DFT results

* Rb2PdCuF6 (Fm-3m): r2SCAN+rVV10 unit cell volume (40 atoms) 574.9 Å³, volume per atom 14.37 Å³
* MnP-type PtSi: rVV10 unit cell volume 127.3 Å³, number of atoms in the cell 8
* CdHgBi2As2 (Pm): DFT (PBEsol) unit cell volume 155.2 Å³, number of formula units Z 1
* Mn4Co2Si3 (Amm2): r2SCAN meta-GGA unit-cell volume (Z = 2) 218.2 Å³
* MoVS2Se2 (P-6m2): rVV10 unit cell volume 117.3 Å³, number of atoms in the cell 6, volume per atom 19.55 Å³
* La2Os (Pnma): revTPSS unit cell volume 318.8 Å³, number of formula units Z 4
* Bi3Sb2Te (P-3m1): r2SCAN meta-GGA unit cell volume 195.6 Å³, number of formula units Z 1, volume per atom 32.59 Å³
* PbHfO3 (P4mm): DFT (PBE) unit cell volume 72.57 Å³, number of atoms in the cell 5
* RuI3 (R-3): vdW-DF-cx unit-cell volume (hexagonal axes) 748.0 Å³, number of atoms in the cell 24
* C8H10Sb2 (P21/c): r2SCAN+D3(BJ) unit cell volume 399.7 Å³, number of atoms in the cell 40, volume per atom 9.992 Å³
* Mg4Pd5Cu (P4/mmm): DFT (PBEsol) cell volume (10 atoms) 149.3 Å³
* NiCoTe4 (C2/m): r2SCAN+rVV10 conventional cell volume (Z = 2) 271.9 Å³, volume per atom 22.66 Å³
* RbH2SI (Pmma): mBEEF cell volume 347.8 Å³, number of atoms in the cell 10
* Cd2SSe (R-3m): PET-MAD-S 1.6 (machine-learned potential) volume of the conventional unit cell (hexagonal axes) 258.3 Å³, number of formula units Z 3, volume per atom 21.52 Å³
* PbSnS2 (P4/mmm): rev-vdW-DF2 volume of the conventional unit cell (4 atoms) 106.8 Å³, volume per atom 26.70 Å³
* Pt3Si4 (C2/m): r2SCAN meta-GGA cell volume V (Z = 2) 223.5 Å³, volume per atom 15.96 Å³